First-principles data

HoCu4In (F-43m)
functional: DFT-r2SCAN
interband onset: 0.64 eV
plasmonic quality −ε1/ε2 at 633 nm: 0.53
sunlight absorbed by an opaque piece: 33 %
daylight through a 10 nm film: 14 %
mean interband ε2 from 800 to 2500 nm: 37

NiZrS2 (Pnma)
functional: DFT-r2SCAN
interband onset: 0.32 eV
sunlight absorbed by an opaque piece: 56 %
daylight through a 10 nm film: 39 %
width of hyperbolic range: 0.00 eV
mean interband ε2 from 800 to 2500 nm: 20

AuNbS2 (P-6m2)
functional: DFT-r2SCAN
interband onset: 0.88 eV
sunlight absorbed by an opaque piece: 59 %
daylight through a 10 nm film: 35 %
width of hyperbolic range: 0.00 eV
mean interband ε2 from 800 to 2500 nm: 3.6

NbMnRuGe (F-43m)
functional: DFT-r2SCAN
interband onset: 0.89 eV
sunlight absorbed by an opaque piece: 44 %
daylight through a 10 nm film: 9 %
mean interband ε2 from 800 to 2500 nm: 4.4

SrMg5Ge3 (Cmcm)
functional: DFT-r2SCAN
interband onset: 0.92 eV
sunlight absorbed by an opaque piece: 49 %
daylight through a 10 nm film: 14 %
width of hyperbolic range: 0.00 eV
mean interband ε2 from 800 to 2500 nm: 3.8